DFT results

When NbInNa2O4 in #121 is calculated with MACE-MPA-0 (machine-learned potential) (remark: doubtful: it relaxed to a cell whose proportions differ from the given one's by over 8%), the lowest zone-center optical phonon frequency (negative if imaginary) is -68.84 cm^-1.

When AlPd6Fe in #65 is calculated with r²SCAN, the density of states at the Fermi energy is 0.46 per eV per atom.

We ran GGA-PBEsol on Al3As2N in #36 and found that its average volume per atom is 17.6 Å^3/atom.

We ran r²SCAN+U on KV4O10 in Cmcm and found that its unscreened plasma energy of the conduction electrons is 0.93 eV, its minimum principal-axis bare plasma energy ħω_p,min is 0.01 eV, its ħω of the lowest plasmon is 0.70 eV, its interband absorption edge is 1.83 eV, its optical transparency window width ΔE above the plasmon is 1.13 eV and its absorptance averaged over the solar spectrum in the opaque limit is 82 %.

When positive charge carriers (holes) in Ir2S3 in #60 is calculated with r²SCAN + SOC (remark: The undoped crystal's own electrons and holes change the coefficient by 10 μV/K or more up to 10¹⁸ per cm³ at 900 K, and the second set's often at heavier doping and lower temperature too. Those values hang on the gap, and on giving electrons and holes the same relaxation time. r2SCAN usually makes a gap too narrow), the peak τ-scaled power factor σS²/τ at 300 K is 10 ×10¹⁰ W/(m K² s), the peak τ-scaled power factor σS²/τ at 600 K is 25 ×10¹⁰ W/(m K² s) and the peak τ-scaled power factor σS²/τ at 900 K is 37 ×10¹⁰ W/(m K² s).

When a F_S center in cubic CdS in #216 is calculated with HSE (remark: further charges may be stable), the (+1/0) level relative to the valence band maximum is 2.08 eV and the (+1/0) level's depth below the conduction band minimum is 0.03 eV. Experimentally, CdS (P63mc) has a defect level below the conduction band of 35.1 meV (for F, donor) and a defect level below the conduction band of 35.1 meV, or 0.0351 eV (for F, donor, S site).

We ran r²SCAN+rVV10 on NaScO2(10-14) [R-3m] covered by SrGa4(112) [I4/mmm] and found that its shortest film–substrate distance is 2.05 Å and its interfacial dipole shift is 1.78 eV.

We ran GGA-PBEsol on Ca2SrF6 in #162 (+1.6% biaxial strain in the (0001) plane) and found that its lowest zone-center optical phonon frequency (negative if imaginary) is 66.99 cm^-1.

We ran r²SCAN+U+rVV10 on Mn2Rb3GeBr9 in #164 and found that its net spin moment is 0.00 μB per atom.

We ran HSEsol on ZrSi2N4 in #160 and found that its calculated band-gap energy is 3.13 eV.

When Fe2CoGa in F-43m is calculated with BEEF-vdW, the density of states within about 0.2 eV of the Fermi energy is 0.893 states/eV per atom, the avg. Fermi velocity vF is 2.815 10⁵ m/s, the spin polarisation of the electronic states near the Fermi level is -44.73 % and the highest spin magnetic moment among all atomic sites is 2.581 μ_B.

When Zn3MgCsSb3 in #25 (on the lattice of CsMgZn3As3) is calculated with GGA-PBEsol, the lowest zone-center optical phonon frequency (negative if imaginary) is -44.30 cm^-1.

When Rh12SrSi6 in #166 is calculated with r²SCAN (remark: metallic, and in good metals electrons carry most of the heat), the B/G ratio is 2.82, the speed of longitudinal sound waves is 5.39 km/s, the speed of sound (transverse waves) is 2.64 km/s, the average speed of sound is 2.97 km/s, the ΘD is 357 K and the κ_min is 0.97 W/(m K).

We ran r²SCAN on a (111) slab of FeMn7 in #229 and found that its E_surf is 1.87 J/m2.

When Al5W3 in #47 is calculated with GGA-PBEsol, the average volume per atom is 15.0 Å^3/atom.

When WIn2O6 in #58 is calculated with r²SCAN, the mean atoms-in-molecules (AIM) basin volume for In is 11.9 Å³, the mean atoms-in-molecules (AIM) basin volume for W is 8.6 Å³ and the mean atoms-in-molecules (AIM) basin volume for O is 14.6 Å³.

When Mn_Ga–Sc_Ga in α-GaN is calculated with r²SCAN, the complex binding energy for Mn_Ga^+2 + Sc_Ga^0 ⇌ (Mn_Ga–Sc_Ga)^+2 (isolated defects minus complex) is 0.14 eV, the complex binding energy for Mn_Ga^+1 + Sc_Ga^0 ⇌ (Mn_Ga–Sc_Ga)^+1 (isolated defects minus complex) is 0.13 eV, the complex binding energy for Mn_Ga^0 + Sc_Ga^0 ⇌ (Mn_Ga–Sc_Ga)^0 (isolated defects minus complex) is 0.13 eV and the complex binding energy for Mn_Ga^-1 + Sc_Ga^0 ⇌ (Mn_Ga–Sc_Ga)^-1 (isolated defects minus complex) is 0.08 eV.

We ran r²SCAN + SOC on positive charge carriers (holes) in TaAs in #109 (remark: The undoped crystal's own electrons and holes change the coefficient by 10 μV/K or more up to 10²⁰ per cm³ at 300 K, up to 10²⁰ at 600 K and up to 10²¹ at 900 K, and the second set's often at heavier doping and lower temperature too. Those values, of which some even have their sign reversed, hang on the overlap, and on giving electrons and holes the same relaxation time. r2SCAN can close a real gap. HSE06 gives these bands no gap) and found that its Seebeck coefficient (1e+18 cm⁻³ doping, 600 K) is -16 μV/K, its Seebeck coefficient (1e+19 cm⁻³ doping, 600 K) is -12 μV/K, its Seebeck coefficient (1e+20 cm⁻³ doping, 600 K) is 30 μV/K and its Seebeck coefficient (1e+21 cm⁻³ doping, 600 K) is 55 μV/K.

We ran GW (G0W0@PBE) on NbAu2 in P6/mmm and found that its calculated band-gap energy is 0.00 eV.

When CaNa2GeCl6 in #146 (-0.75% biaxial strain in the (0001) plane) is calculated with DD-PBE0, the calculated band-gap energy is 6.26 eV.

When Ti3Co2Ag in P4/mmm is calculated with r²SCAN, the plasma frequency is 3.73 eV, the square root of the mean-square Fermi velocity is 3.55 ×10⁵ m/s, the product of electrical resistivity ρ and carrier mean free path λ is 13.4 ×10⁻¹⁶ Ω m², the min. plasma freq. is 2.90 eV, the max. plasma freq. is 4.08 eV and the resistivity–mean free path product along the best axis is 11.1 ×10⁻¹⁶ Ω m².

When AlZn3Y3 in #12 is calculated with r²SCAN, the electric field gradient Vzz at Al is 1.55 ×10²¹ V/m², the EFG asymmetry (Al) is 0.65, the magnitude of CQ(Al) is 5.51 MHz and the highest-frequency Al NQR line is 1.55 MHz.

When WNb5Ta4 in #123 is calculated with r²SCAN, the unscreened plasma energy of the conduction electrons is 7.87 eV, the minimum principal-axis bare plasma energy ħω_p,min is 6.88 eV, the ħω of the lowest plasmon is 14.00 eV, the quasi-static Q_LSPR (−ε1/ε2) at 633 nm is 0.07, the absorptance averaged over the solar spectrum in the opaque limit is 32 % and the luminous transmittance of a 10 nm thick film is 27 %.

We ran GGA-PBEsol on NiRu2W in #139 and found that its density of states within about 0.2 eV of the Fermi energy is 1.063 states/eV per atom and its avg. Fermi velocity vF is 3.946 10⁵ m/s.